With r²SCAN, we obtain for Na3NbO4 (I-43m) (element: Li) a mean binding energy of Li in the voids of -0.34 eV, a mean voltage on filling with Li of -0.34 V, a swelling on filling with Li of 66.9 % and an energy above rivals once filled with Li of 248 meV per atom. Calculations on Hf$_{5}$Ga$_{2}$Sb (Fmmm) with r²SCAN+SOC yield a density of states within about 0.4 eV of the Fermi level of 0.927 states/eV per atom. Calculations on Na2ThPa2Te6 (C2/m) with r²SCAN+rVV10 yield a states at Fermi level with spin-orbit coupling of 0.77 per eV per atom. With HSE, we obtain for Fr$_{2}$BaZn$_{3}$F$_{12}$ (R$\bar{3}$m) a calculated gap of one spin of 7.86 eV. Calculations on PuTeCl (P2$_{1}$/m) with r²SCAN+rVV10 yield an electron effective mass of 26.00 electron masses. With r²SCAN+U+rVV10, we obtain for In2CrTiF8 (P-1) a formation energy of -2.87 eV per atom. Calculations on As at the Te position (As$_{\mathrm{Te}}$) in OsTe$_{2}$ (Pnnm) with r²SCAN with HSE06 band edges yield a transition level above valence band (+1/0) of 0.23 eV, a transition level below conduction band (+1/0) of 0.90 eV, a transition level above valence band (0/-1) of 0.27 eV and a transition level below conduction band (0/-1) of 0.86 eV. Calculations on LaYAuZn (P4mm) with r²SCAN yield a shear modulus of 28.1 GPa, a Young's modulus of 74.0 GPa, a Poisson ratio of 0.32, a density of 8.25 g/cm³, a hydrostatic bulk modulus of 67.9 GPa and a universal anisotropy index of 0.20. Calculations on AgAlSn$_{2}$S$_{4}$ (P2$_{1}$/c) (start: r²SCAN) with G₀W₀@r²SCAN yield a least direct gap by G0W0 from r2SCAN of 2.86 eV and an excess of the least direct gap over the band gap by G0W0 from r2SCAN of 0.15 eV. Calculations on VPd (Pmma) (+1.5% uniaxial strain along [100]) with MACE-MPA-0 (machine-learned potential) (remark: without LO-TO splitting) yield a highest zone-center phonon of 186 cm⁻¹. With MACE-MPA-0 (machine-learned potential), we obtain for V2CrFe (Fm-3m) a formation energy of -0.14 eV per atom. With r²SCAN, we obtain for ScInPbBr6 (P312) a formation energy of -1.51 eV per atom. Calculations on Zr$_{2}$MoGa (P4/mmm) with r²SCAN yield a mean Bader charge (Zr) of 1.16 e, a mean Bader charge (Mo) of -1.16 e and a mean Bader charge (Ga) of -1.15 e. With r²SCAN+U, we obtain for Sr3Co2IrO9 (C2) an elastic constant (C46) of -21.0 GPa. With r²SCAN+rVV10, we obtain for Sr$_{2}$InGaSe$_{5}$ (Cmc2$_{1}$) a mean Bader charge (Sr) of 1.52 e, a mean Bader charge (In) of 1.22 e, a mean Bader charge (Ga) of 1.06 e and a mean Bader charge (Se) of -1.07 e. With GGA-PBEsol, we obtain for a (1 0 1) slab of Ni$_{2}$GaS$_{3}$ (Cc) (no spin) a surface energy of 0.56 J/m².